First-principles data

- Zr2GaP (Cmcm): r2SCAN avg. Bader vol. (Zr) 14.9 Å³, avg. Bader vol. (Ga) 21.6 Å³, avg. Bader vol. (P) 24.4 Å³
- rhombohedral BaTiO3 (11-20)/cubic SrZrO3 (110) interface: r2SCAN+rVV10 interface separation energy 2.74 J/m², minimum atom–atom distance between film and substrate 2.04 Å, dipole-induced potential shift at the interface -0.12 eV
- CF5NS2 (P-1), under 1.5 GPa: HSE06+BSE binding energy of the first direct exciton 3.306 eV
- Ta4W3 (I4/mmm): r2SCAN electronic density of states near the Fermi level (within about 0.4 eV) 0.812 states/eV per atom